DFT results

- K2Cu2PdCl6 (C2/m): r2SCAN+rVV10 occupation n_3p per Cl atom 5.6, DOS-weighted average of E − E_VBM over occupied Cl 3p states -3.69 eV
- BaZnF6 (R-3m): DFT (r2SCAN) occupation n_5p per Ba atom 6.0, DOS-weighted average of E − E_VBM over occupied Ba 5p states -8.42 eV, occupation n_3d per Zn atom 9.5, DOS-weighted average of E − E_VBM over occupied Zn 3d states -5.73 eV, occupation n_2p per F atom 5.6, DOS-weighted average of E − E_VBM over occupied F 2p states -1.55 eV
- Sc4Au5Al (P4/mmm): DFT (r2SCAN) occupation n_3d per Sc atom 1.9, Sc 3d-band center vs. E_F (occupied states) -2.54 eV, occupation n_5d per Au atom 9.6, Au 5d-band center vs. E_F (occupied states) -5.31 eV, occupation n_3p per Al atom 2.5, Al 3p-band center vs. E_F (occupied states) -4.18 eV
- C16H20Cl2NiO10 (P-1): r2SCAN+rVV10 occupation n_2p per O atom 4.8, DOS-weighted average of E − E_VBM over occupied O 2p states -4.65 eV, occupation n_3p per Cl atom 5.1, DOS-weighted average of E − E_VBM over occupied Cl 3p states -3.17 eV
- CrMnFeSi (F-43m): DFT (r2SCAN) occupation n_3p per Si atom 3.0, Si 3p-band center vs. E_F (occupied states) -4.78 eV
- Mg3CrRh4 (P4/mmm): DFT (r2SCAN) occupation n_3d per Cr atom 4.8, Cr 3d-band center vs. E_F (occupied states) -2.01 eV, occupation n_4d per Rh atom 8.7, Rh 4d-band center vs. E_F (occupied states) -2.19 eV
- MgPd12In3 (P4/mmm): DFT (r2SCAN) occupation n_4d per Pd atom 9.4, Pd 4d-band center vs. E_F (occupied states) -2.49 eV, occupation n_5s per In atom 1.1, In 5s-band center vs. E_F (occupied states) -5.96 eV, occupation n_5p per In atom 1.9, In 5p-band center vs. E_F (occupied states) -3.62 eV
- Ir2TiGe (I4/mmm): DFT (r2SCAN) occupation n_4p per Ge atom 3.0, Ge 4p-band center vs. E_F (occupied states) -5.34 eV
- La2Ag2Sn (Immm): DFT (r2SCAN) occupation n_5s per Sn atom 1.4, Sn 5s-band center vs. E_F (occupied states) -7.52 eV, occupation n_5p per Sn atom 3.1, Sn 5p-band center vs. E_F (occupied states) -2.21 eV
- Ca2Pd3GaAl4 (P-4m2): DFT (r2SCAN) occupation n_3p per Al atom 2.3, Al 3p-band center vs. E_F (occupied states) -2.92 eV
- Ti6MnSe2 (P-62m): DFT (r2SCAN) occupation n_3d per Ti atom 3.0, Ti 3d-band center vs. E_F (occupied states) -1.63 eV, occupation n_3d per Mn atom 5.9, Mn 3d-band center vs. E_F (occupied states) -2.23 eV, occupation n_4p per Se atom 4.5, Se 4p-band center vs. E_F (occupied states) -5.88 eV
- K2Cu3Ge5O14 (P-1): r2SCAN+U occupation n_3p per K atom 6.0, DOS-weighted average of E − E_VBM over occupied K 3p states -12.50 eV, occupation n_3d per Cu atom 9.2, DOS-weighted average of E − E_VBM over occupied Cu 3d states -3.24 eV, occupation n_4s per Ge atom 0.6, DOS-weighted average of E − E_VBM over occupied Ge 4s states -8.21 eV